{"formula": "Ni2O6Te", "sg": "P42/mnm", "xc": "r2SCAN+U", "V/N [A^3/atom]": 10.1}